Q: What does r²SCAN with spin–orbit coupling give for Mg$_{2}$Co$_{3}$Zn [R$\bar{3}$m]?
A: The magnetic polarization J (spin only) is 0.57 T.

Q: What does r²SCAN with spin–orbit coupling give for VCrMn$_{2}$ [P4/mmm]?
A: The magnetic polarization J (spin only) is 0.21 T.